DFT results

According to DFT (r2SCAN), LuPtAl [Pnma, no. 62] has a Fermi-level density of states normalized to its average on the fuller side of 0.86 and a mean DOS on the fuller side of the Fermi level of 0.45 per eV per atom.